DFT results

Calculations on Cd4HgS6Zn (Cm) with Stillinger-Weber (force field) yield a unit cell volume of 575.7 Å³ and a number of atoms in the cell of 24. With DFT (LDA), we obtain for Cu2LiSSe3V (Cm) a unit-cell volume (16 atoms) of 338.2 Å³. Calculations on Sr2Y2O5 (C2/m) with DFT-r2SCAN yield a unit cell volume (18 atoms) of 302.6 Å³. Calculations on AlAs3Ga3N (Pmm2) with DFT-r2SCAN yield a cell volume V (Z = 1) of 155.4 Å³.